Crystal, Space group, Theory, Se–neighbour distance averaged over the 6 closest atoms [Å], S–neighbour distance averaged over the 6 closest atoms [Å]
Ca2LaInSe3S, Pm, r²SCAN, 3.046, 2.997